With PBEsol, we obtain for the Mo-Pb compound MoPb2 in P6222 a conventional cell volume of 193.8 Å³, a number of formula units Z of 3 and a volume per atom of 21.53 Å³.
With PBEsol, we obtain for Cs6O2ClBr in Cmmm a unit-cell volume of 714.1 Å³ and a number of formula units Z of 2.